## CInMnMo in No. 164
r2SCAN + spin-orbit coupling results
magnetic anisotropy constant: 0.39 MJ/m³
magnetic anisotropy field: 1.9 T
magnetic hardness parameter: 1.37
bound on the energy product: 52 kJ/m³
spin magnetisation: 0.51 T

## Au4CuGa3La2 in No. 115
r2SCAN results
volume: 20.6 Å³/atom

## LiZn(CO3)(OH) in No. 31, O monovacancy (VO), Wyckoff position 2a (0, 0.53, 0.94)
r2SCAN with HSE06 band edges results
remark: further charges may be stable
transition level above valence band (+2/0): 1.81 eV
transition level below conduction band (+2/0): 4.11 eV

## Co2P3O10 in P-1
r2SCAN+U results
bulk modulus: 46 GPa